At the PET-OMat-S (machine-learned potential) level, monoclinic Hg2 Mg3 Se3 Te2 (Cm) shows a cell volume V (20 atoms) of 619.2 Å³ and a volume per atom of 30.96 Å³.
According to r2SCAN meta-GGA, monoclinic Eu1 La1 O6 Ta1 Zn1 (Pc) has a cell volume V (Z = 2) of 255.4 Å³ and a volume per atom of 12.77 Å³.
According to MEAM (force field), Mn5Fe (P-62m) has a cell volume V of 73.97 Å³, a number of formula units Z of 1 and a volume per atom of 12.33 Å³.
According to r2SCAN meta-GGA, orthorhombic Nb5 Pb1 (Cmmm) has a cell volume V of 226.0 Å³, a number of formula units Z of 2 and a volume per atom of 18.84 Å³.
At the MS-B86bl level, hexagonal Al3 Pd1 Y3 Zn2 (P-62m) shows a cell volume V (9 atoms) of 182.3 Å³ and a volume per atom of 20.26 Å³.
According to CHGNet 0.3.0+D3(BJ) (machine-learned potential), CdI2-type tin(IV) selenide (remark: doubtful: it relaxed to a cell whose proportions differ from the given one's by over 8%) has a cell volume V (Z = 1) of 73.63 Å³.
According to PET-OMat-S (machine-learned potential), Ru6PtNiSi4 (Pm) has a cell volume V of 158.0 Å³ and a number of formula units Z of 1.
At the r2SCAN+rVV10 level, monoclinic F6 Pt1 Sn1 (C2/m) shows a cell volume V (16 atoms) of 226.6 Å³.
According to r2SCAN meta-GGA, rhombohedral Au2 Cu3 (R-3m) has a cell volume V (hexagonal axes, 15 atoms) of 223.1 Å³.
At the r2SCAN meta-GGA level, cubic Ta1 Tc2 V1 (Fm-3m) shows a cell volume V (16 atoms) of 237.1 Å³.
According to HSE06+D3, CH3N3O2Se (P-1) has a cell volume V (Z = 2) of 241.3 Å³.
According to PBE+U, orthorhombic Eu1 Nd1 O4 Tb1 (Pnma) has a cell volume V (Z = 4) of 435.1 Å³ and a volume per atom of 15.54 Å³.
At the HSE06 hybrid DFT level, tetragonal Si2 Sn3 (I4_1/amd) shows a cell volume V of 568.3 Å³ and a number of formula units Z of 4.
At the EAM (force field) level, rhombohedral Co4 Pt1 Ti3 (R-3m) shows a cell volume V (hexagonal axes) of 327.6 Å³, a number of atoms in the cell of 24 and a volume per atom of 13.65 Å³.
According to HSE06 hybrid DFT, hexagonal N2 Ta1 Y1 (P6_3/mmc) has a cell volume V of 95.36 Å³ and a number of atoms in the cell of 8.
According to BEEF-vdW, tetragonal Au1 Cr1 P1 Pt4 (P4/mmm) has a cell volume V (7 atoms) of 112.5 Å³.
At the r2SCAN meta-GGA level, hexagonal Pt2 Re1 (P6_3/mmc) shows a cell volume V of 90.12 Å³, a number of formula units Z of 2 and a volume per atom of 15.02 Å³.
At the r2SCAN meta-GGA level, monoclinic Ag3 As2 In1 O8 (C2/m) shows a cell volume V of 376.9 Å³ and a number of atoms in the cell of 28.
According to revPBE, aluminum has a cell volume V (4 atoms) of 66.92 Å³.
According to HISS, ScMnNiPt (F-43m) has a cell volume V of 253.2 Å³ and a number of atoms in the cell of 16.
According to r2SCAN meta-GGA, rhombohedral Al12 Co3 Ni1 Ta8 (R-3m) has a cell volume V (hexagonal axes, 72 atoms) of 1048 Å³.
According to optB88-vdW, rhombohedral Nb1 Rb3 Se1 Te3 (R3m) has a cell volume V (hexagonal axes, 24 atoms) of 981.9 Å³ and a volume per atom of 40.91 Å³.
According to r2SCAN meta-GGA, Mn2GaSi (Immm) (remark: doubtful) has a cell volume V (8 atoms) of 100.6 Å³ and a volume per atom of 12.58 Å³.
According to TM, trigonal As3 B2 In4 Sb3 (P3m1) has a cell volume V of 310.2 Å³ and a number of atoms in the cell of 12.